Computed values

With r2SCAN+rVV10, we obtain for C5H6ClN3O in P21/c a principal EFG component V_zz at the O site of 16.7 ×10²¹ V/m², an EFG asymmetry parameter η at the O site of 0.58, a magnitude of the O quadrupole coupling constant of 10.3 MHz, a highest NQR transition frequency for O of 2.93 MHz, a principal EFG component V_zz at the Cl site of 33.5 ×10²¹ V/m² and an EFG asymmetry parameter η at the Cl site of 0.13.